According to r2SCAN, Ir3Mg4Zn [I4/mmm, #139] has a mean Bader basin volume V_Bader of Mg of 5.0 Å3, a mean Bader basin volume V_Bader of Ir of 27.3 Å3 and a mean Bader basin volume V_Bader of Zn of 18.6 Å3. At the r2SCAN level, B6Eu(111) surface [Pm-3m, #221] (3 B termination above Eu) shows an on-site magnetic moment μ of the outermost Eu atoms of 6.62 μB. According to r2SCAN+U, Co3Mn3O16Sb2 [P1, #1] has a mean Bader basin volume V_Bader of Co of 7.1 Å3, a mean Bader basin volume V_Bader of Mn of 6.7 Å3, a mean Bader basin volume V_Bader of Sb of 9.2 Å3 and a mean Bader basin volume V_Bader of O of 12.1 Å3. At the r2SCAN+rVV10 level, Au2CuGeP2 [P21/c, #14] shows a volumetric mass density of 9.09 g/cm³, a formation energy ΔE_cp relative to the most competing phases of 59 meV/atom, an energy of cohesion of 3.90 eV atom⁻¹ and an electronic density of states at the Fermi level N(E_F) of 0.13 per eV per atom.